{"compound": "henmilite (Ca2Cu[B(OH)4]2(OH)4)", "space_group": "#2", "method": "r2SCAN+rVV10", "net magnetic moment [μB per formula unit]": 0.00}